Ga$_{2}$Al$_{3}$NP$_{4}$ (R3m) by GGA-PBEsol -> cell volume V (hexagonal axes) 545.5 Å³, number of formula units Z 3
Na2CuO2 (Immm) by r2SCAN+U -> unit-cell volume (10 atoms) 129.7 Å³, volume per atom 12.97 Å³
Ni$_{2}$IrPdSi$_{2}$ (P4mm) by r2SCAN meta-GGA -> volume of the unit cell 74.04 Å³, number of atoms in the cell 6
wurtzite-derived orthorhombic zinc tin nitride (Pna2$_{1}$) by GGA-PBEsol -> volume of the conventional unit cell 220.1 Å³, number of atoms in the cell 16, volume per atom 13.75 Å³
Ba$_{2}$Rh$_{2}$Si$_{3}$Ge$_{3}$ (C2) by PET-OMAD-S (machine-learned potential) -> unit-cell volume 395.5 Å³, number of formula units Z 2
GaAl$_{3}$B$_{2}$As$_{6}$ (P3m1) by r2SCAN+D3(BJ) -> unit cell volume 234.3 Å³, number of atoms in the cell 12
Lu$_{2}$GeTe (I-42d) by GGA-PBEsol -> unit cell volume 552.2 Å³, number of formula units Z 4, volume per atom 34.51 Å³
TiPdSi (Pnma) by MACE-MPA-0 (machine-learned potential) -> unit-cell volume (12 atoms) 178.6 Å³
wurtzite ZnSe (P63mc) by GGA-PBEsol -> volume of the conventional unit cell 89.45 Å³, number of atoms in the cell 4
bct indium by PET-MAD-S 1.6 (machine-learned potential) -> unit cell volume 52.03 Å³, number of atoms in the cell 2, volume per atom 26.01 Å³
Hf (R-3m) by BEEF-vdW -> volume of the conventional unit cell (hexagonal axes) 202.9 Å³, number of atoms in the cell 9, volume per atom 22.55 Å³
Cu$_{3}$PAs (P-6m2) by MACE-MPA-0 (machine-learned potential) -> unit-cell volume (Z = 1) 88.61 Å³
Ga$_{2}$B$_{4}$As$_{3}$Sb$_{3}$ (P3m1) by HSE06 hybrid DFT -> volume of the conventional unit cell 225.1 Å³, number of formula units Z 1
TiNi$_{4}$Al (F-43m) by MACE-MPA-0 (machine-learned potential) -> conventional cell volume (24 atoms) 295.7 Å³, volume per atom 12.32 Å³
ZrTa$_{2}$ (I4/mmm) by PET-OMat-S (machine-learned potential) -> unit-cell volume (Z = 2) 119.6 Å³
Ca4O3 (P-43m) by AM05 -> cell volume V (7 atoms) 146.6 Å³, volume per atom 20.94 Å³